Crystal  Symmetry  Case  Functional  Remark  Drude plasma energy ħω_p along the c axis [eV]
Sr2AuAl  R3m  constrained to the Sr2PdAl lattice  DFT (PBEsol)  doubtful  2.792